Calculations on AlV3O9 in C2/c with DFT (r2SCAN) yield a formation energy per atom of -2.65 eV/atom.